1. BaAl2SiTe6 (P1, triclinic): HSEsol cell volume (Z = 1) 329.5 Å³